Calculated properties

When triclinic CaK2O10Si4 (P-1) is calculated with r²SCAN, the K 3p orbital occupancy per atom is 6.0, the occupied K 3p band centre relative to the VBM is -11.16 eV, the Si 3p orbital occupancy per atom is 0.9, the occupied Si 3p band centre relative to the VBM is -4.49 eV, the O 2p orbital occupancy per atom is 5.2 and the occupied O 2p band centre relative to the VBM is -2.51 eV.
When trigonal GeO6RuSr (P-31c) is calculated with r²SCAN, the paramagnetic Curie–Weiss temperature is -50 K.
We ran HSE06 on Y4N2Se2S (C2/m) and found that its calculated Eg^dir is 2.41 eV and its calculated band gap with SOC is 2.38 eV.
We ran r2SCAN+rVV10 on cubic TiN (100) grown on NaCl-type TmN (100) (remark: this method failed a lab check: work of separation) and found that its work of separation per unit area is 0.954 J m⁻².
When As on Ge's site in Ba2GeSb4S10 (P42/mbc) (in the growth that favours it most) is calculated with r2SCAN+rVV10 with HSE06 band edges, the ΔHf (EF = E_VBM + Eg/2) is 0.31 eV.
When tetragonal CaSn9Sr2 (P4/mmm) is calculated with r²SCAN, the density of states at the Fermi energy is 0.22 per eV per atom.
When monoclinic Bi3S3Se (P21/m) is calculated with r2SCAN+rVV10, the electric field gradient Vzz at Se is 9.64 ×10²¹ V/m² and the asymmetry parameter η of the Se EFG tensor is 0.34.
When tetragonal Au4PtZn5 (P4/mmm) is calculated with r²SCAN (remark: elastically unstable), the crystal density is 14.2 g cm⁻³.
When C7H7ClO4 (P-1) (at 2 GPa) is calculated with rVV10 (remark: without LO-TO splitting), the highest-frequency Γ mode without LO–TO splitting is 3417 cm-1.
When MnRh5Pd2 (I4/mmm) is calculated with r²SCAN, the Pd quadrupolar coupling constant CQ (absolute value) is 12.0 MHz and the highest nuclear quadrupole resonance frequency of palladium is 3.24 MHz.
We ran r²SCAN on cubic RhSn (P213) and found that its net magnetic moment μ is 0.0 μB/atom.
When rhombohedral C2GaHf4In (R-3m) is calculated with HSE06, the electronic DOS in a window of about ±0.2 eV centered on the Fermi energy is 0.210 states/eV per atom.
We ran r²SCAN on Mg4Pt3Au (P4/mmm) and found that its plasma energy ħω_p is 6.47 eV, its Fermi velocity vF (rms) is 10.7 ×10⁵ m/s, its ρλ is 13.4 ×10⁻¹⁶ Ω m², its min. plasma freq. is 5.92 eV, its plasma frequency along the direction where it is highest is 7.44 eV and its resistivity × MFP along the best axis is 10.9 ×10⁻¹⁶ Ω m².
When orthorhombic AsW (Cmcm) is calculated with MS-B86bl, the electronic DOS in a window of about ±0.4 eV centered on the Fermi energy is 0.551 states/eV per atom.
When F-43m BeSe(100) on Fm-3m SrO(100) is calculated with r2SCAN+rVV10 with HSE06 band edges, the valence band offset of the film with respect to the substrate is 2.00 eV and the conduction band offset of the film with respect to the substrate is 0.56 eV.
When monoclinic Ca4MgRh (C2/c) is calculated with r²SCAN, the CIELAB lightness L* is 82, the CIELAB red-green coordinate a* is 2, the color parameter b* is 10 and the CIE 1976 a,b chroma is 10.